We ran r2SCAN on titanium vanadium indium carbide (Ti2V4In3C3) [C2/c, No. 15] and found that its V–C nearest-neighbor distance is 2.02 Å, its Ti–C nearest-neighbor distance is 2.11 Å and its Ti–In nearest-neighbor distance is 2.92 Å.